DFT results

Compound  Space group  Case  Functional  Result
trigonal LaHfNbO6  P-31c  temp. 600 K  DFT (r2SCAN)  cubic forces at classical thermal displacements percent of harmonic 21; four phonon percent of heat carrying phonons scattering 10; tunnelling percent of conductivity 30
cubic Ag3TaTe4  P-43m  temp. 300 K  r²SCAN+rVV10  cubic forces at classical thermal displacements percent of harmonic 21; four phonon percent of heat carrying phonons scattering 28; tunnelling percent of conductivity 2
monoclinic Sc3AsTe3  P21/m  temp. 300 K  r²SCAN+rVV10  cubic forces at classical thermal displacements percent of harmonic 18; four phonon percent of heat carrying phonons scattering 5; tunnelling percent of conductivity 3
Mg4SnSi  R-3m  at 300 K  DFT (r2SCAN)  cubic forces at classical thermal displacements percent of harmonic 21; four phonon percent of heat carrying phonons scattering 5; tunnelling percent of conductivity 3
orthorhombic Ba2Sc2O5  Ima2  temp. 600 K  DFT (r2SCAN)  cubic forces at classical thermal displacements percent of harmonic 23; four phonon percent of heat carrying phonons scattering 16; tunnelling percent of conductivity 32
MgFeScO4  Imma  at 300 K  r²SCAN+U  cubic forces at classical thermal displacements percent of harmonic 16; four phonon percent of heat carrying phonons scattering 3; tunnelling percent of conductivity 2
monoclinic NiFeSe4  P21/c  temp. 600 K  DFT (r2SCAN)  cubic forces at classical thermal displacements percent of harmonic 19; four phonon percent of heat carrying phonons scattering 13; tunnelling percent of conductivity 5
cubic InGa7As8  F-43m  temp. 300 K  DFT (r2SCAN)  cubic forces at classical thermal displacements percent of harmonic 16; four phonon percent of heat carrying phonons scattering 10
trigonal thulium oxysulfide  P-3m1  temp. 600 K  DFT (r2SCAN)  cubic forces at classical thermal displacements percent of harmonic 20; four phonon percent of heat carrying phonons scattering 9; tunnelling percent of conductivity 2
triclinic RuP3  P-1  temp. 300 K  DFT (r2SCAN)  cubic forces at classical thermal displacements percent of harmonic 11; four phonon percent of heat carrying phonons scattering 1; tunnelling percent of conductivity 0.00
tetragonal tungsten(VI) oxytetrabromide  I4  temp. 300 K  r²SCAN+rVV10  cubic forces at classical thermal displacements percent of harmonic 16; four phonon percent of heat carrying phonons scattering 19; tunnelling percent of conductivity 2
defect chalcopyrite cadmium thiogallate  -  temp. 600 K  DFT (r2SCAN)  cubic forces at classical thermal displacements percent of harmonic 26; four phonon percent of heat carrying phonons scattering 20; tunnelling percent of conductivity 3